[PBEsol] Co2Nb (Fd-3m, #227): conventional cell volume = 292.3 Å³, number of formula units Z = 8
[r2SCAN+D3(BJ)] MoSeTe (P-3m1, #164): unit cell volume (12 atoms) = 273.8 Å³
[HSE06] alpha-silver gallium oxide: volume of the conventional unit cell (hexagonal axes) = 144.4 Å³, number of atoms in the cell = 12, volume per atom = 12.03 Å³
[PBEsol] InMg2PN4 (Pmn2_1, #31): conventional cell volume = 190.7 Å³, number of atoms in the cell = 16
[r²SCAN] full-Heusler TiFe2Si: cell volume (Z = 4) = 179.8 Å³, volume per atom = 11.24 Å³
[r²SCAN] Cu2SnSiP4 (I-4): conventional cell volume = 309.0 Å³, number of formula units Z = 2
[PBEsol] Al4Cu3Ni (Cmmm, #65): volume of the conventional unit cell (16 atoms) = 200.7 Å³
[HSE06] zinc-blende gallium antimonide (F-43m, #216): cell volume (Z = 4) = 231.5 Å³, volume per atom = 28.94 Å³
[r2SCAN+U] Mn2CaO4 marokite: volume of the unit cell = 306.3 Å³, number of formula units Z = 4
[r²SCAN] Fe3As2P4 (Pnnm, #58): unit cell volume (Z = 2) = 240.8 Å³, volume per atom = 13.38 Å³
[BLYP] Nb2Rb3AsSe11 (Cc, #9) (remark: it relaxed far from the starting structure): volume of the conventional unit cell = 2441 Å³, number of formula units Z = 4
[Stillinger-Weber (force field)] Cd5S2SeTe2 (I-4m2): unit cell volume = 576.8 Å³, number of formula units Z = 2, volume per atom = 28.84 Å³
[PBE] HfSnO4 (Cmmm): unit cell volume = 152.0 Å³, number of formula units Z = 2, volume per atom = 12.67 Å³
[r2SCAN+D3(BJ)] C6H6Se4 (P21): unit cell volume (32 atoms) = 444.6 Å³
[BEEF-vdW] ZnCdCa2Se4 (Fmm2, #42): unit-cell volume = 1011 Å³, number of atoms in the cell = 32
[SevenNet-l3i5 (machine-learned potential)] Pb2Th3 (P4/mbm, #127): unit-cell volume = 321.3 Å³, number of atoms in the cell = 10, volume per atom = 32.13 Å³
[LDA] sodium triselenide (Cmc2_1, #36): unit cell volume (20 atoms) = 455.1 Å³
[optB88-vdW] half-Heusler IrNbGe: conventional cell volume (Z = 4) = 219.3 Å³
[PBEsol] PtBaSi3 (I4mm, #107): volume of the unit cell (Z = 2) = 191.7 Å³
[r2SCAN+rVV10] AuGeSe3 (C2/m): cell volume = 4072 Å³, number of atoms in the cell = 160
[PBEsol] PbPtSr (P2_13, #198): conventional cell volume (Z = 4) = 352.2 Å³
[r²SCAN] GaZnV4C2 (P-6m2, #187): unit cell volume = 94.48 Å³, number of formula units Z = 1
[r2SCAN+rVV10] Ruddlesden-Popper Sr2HfO4 (I4/mmm): unit-cell volume = 211.3 Å³, number of formula units Z = 2, volume per atom = 15.09 Å³
[r2SCAN+rVV10] Pd2S (Fmm2, #42): volume of the conventional unit cell (Z = 28) = 1399 Å³, volume per atom = 16.65 Å³
[PET-MAD-S 1.6 (machine-learned potential)] Hg3CdS2Se2 (Amm2, #38): unit cell volume (16 atoms) = 443.5 Å³
[HSE06] Mg3WN4 (C2/m): volume of the unit cell (Z = 4) = 385.8 Å³, volume per atom = 12.06 Å³
[r²SCAN] K2Ca2IrO6 (C2/m): unit cell volume (Z = 2) = 349.8 Å³, volume per atom = 15.90 Å³
[r²SCAN] GaAl3Nb4Zr4 (Amm2, #38): volume of the conventional unit cell = 463.4 Å³, number of formula units Z = 2, volume per atom = 19.31 Å³
[PBEsol] silica (Ima2, #46): cell volume (Z = 8) = 433.3 Å³
[GFN1-xTB (tight binding)] W6Ta (R-3m, #166): unit cell volume (hexagonal axes) = 348.7 Å³, number of atoms in the cell = 21, volume per atom = 16.61 Å³
[rigid-ion Morse (force field)] alpha-chromia: unit cell volume (hexagonal axes, Z = 6) = 294.6 Å³
[PBEsol] zinc-blende beryllium selenide (F-43m, #216): unit-cell volume (8 atoms) = 135.4 Å³